{"formula": "Pd2MnSn", "sg": "Fm-3m, No. 225", "xc": "r2SCAN+rVV10", "volume of the conventional unit cell (16 atoms) [Å³]": 257.4, "volume per atom [Å³]": 16.09}
{"formula": "BaGeO3", "sg": "P2_12_12_1, No. 19", "xc": "WC", "volume of the unit cell (Z = 4) [Å³]": 335.9}
{"formula": "MoPt2-type VPt2", "xc": "DFT-PBE", "unit cell volume [Å³]": 88.26, "number of formula units Z": 2}
{"formula": "AlW2Ti", "sg": "Imm2, No. 44", "xc": "DFT-HSE06", "unit-cell volume (Z = 2) [Å³]": 126.3, "volume per atom [Å³]": 15.79}
{"formula": "Al2InGaO6", "sg": "R3, No. 146", "xc": "LAK", "unit cell volume (hexagonal axes, 30 atoms) [Å³]": 299.0, "volume per atom [Å³]": 9.967}
{"formula": "Suzuki-type Li6MgCl8", "xc": "MS2", "cell volume (Z = 4) [Å³]": 1063}
{"formula": "In2AlGaSbAs3", "sg": "Cm", "xc": "rev-vdW-DF2", "cell volume [Å³]": 442.1, "number of formula units Z": 2, "volume per atom [Å³]": 27.63}
{"formula": "RhCu2Al", "sg": "I4/mmm", "xc": "DFT (LDA)", "unit cell volume (8 atoms) [Å³]": 97.69}
{"formula": "OsO2F", "sg": "C2221", "xc": "r2SCAN+rVV10", "cell volume [Å³]": 178.6, "number of atoms in the cell": 16}
{"formula": "PbZn3TeSeS2", "sg": "Pm", "xc": "MACE-MPA-0 (machine-learned potential)", "conventional cell volume [Å³]": 210.3, "number of formula units Z": 1}
{"formula": "Cs2AgTaSe4", "sg": "Fddd", "xc": "PET-MAD-S 1.6 (machine-learned potential)", "cell volume (Z = 8) [Å³]": 2288}
{"formula": "ZrMoCN", "sg": "P3m1, No. 156", "xc": "DFT-r2SCAN", "unit-cell volume [Å³]": 46.83, "number of formula units Z": 1, "volume per atom [Å³]": 11.71}